DFT results

| Crystal | Space group | Theory | Theoretical band-gap energy [eV] |
|---|---|---|---|
| Sc2ZrNiCu2Ga3 | Ima2 | DFT-r2SCAN | 0.00 |